formula	space group	functional	reflectance (450 nm) [%]	reflectance (550 nm) [%]	reflectance (633 nm) [%]	reflectance (650 nm) [%]
Ag5 Ba4 Sr1	#123	DFT-r2SCAN	50	37	27	26
Al4 Ir1 Sc5	#123	DFT-r2SCAN	53	58	60	60